Simulation summary

Within PBEsol+U, Ag5Mg (F-43m) is found to have a volume of the unit cell (24 atoms) of 437.9 Å³.

Within SevenNet-l3i5 (machine-learned potential), Ag8Mn (I4/mmm) (remark: not the ground state) is found to have a volume of the unit cell of 321.1 Å³ and a number of atoms in the cell of 18.

Al2S3Se3Zr2 (Pm) was studied in r2SCAN meta-GGA, where its volume of the conventional unit cell equals 213.2 Å³ and its number of formula units Z equals 1.

Within r2SCAN+rVV10, Ga4Sb4TeZn (R3m) is found to have a unit cell volume (hexagonal axes) of 852.3 Å³ and a number of formula units Z of 3.

Within vdW-DF3-opt1, strontium aluminate (Pnma) is found to have a unit cell volume of 285.3 Å³ and a number of formula units Z of 4.

Within DFT (PBEsol), MoRh (R-3m) is found to have a unit-cell volume (hexagonal axes, Z = 3) of 86.12 Å³.

BInP2 (P-4m2) was studied in MS2, where its unit-cell volume equals 70.63 Å³ and its number of formula units Z equals 1.

Hf2RuSn2Zr4 (Amm2) was studied in r2SCAN meta-GGA, where its unit cell volume (18 atoms) equals 388.7 Å³.

Al3GaInP5 (Imm2) was studied in HSE06 hybrid DFT, where its cell volume (20 atoms) equals 428.9 Å³.

Within r2SCAN meta-GGA, Ni4Pd (Immm) is found to have a unit cell volume (10 atoms) of 115.1 Å³ and a volume per atom of 11.51 Å³.

Within r2SCAN meta-GGA, SrTaO3 (I4/mcm) is found to have a conventional cell volume (20 atoms) of 262.7 Å³.

Ag2Al3Co2 (Cm) was studied in DFT (PBE), where its cell volume V (Z = 2) equals 206.7 Å³.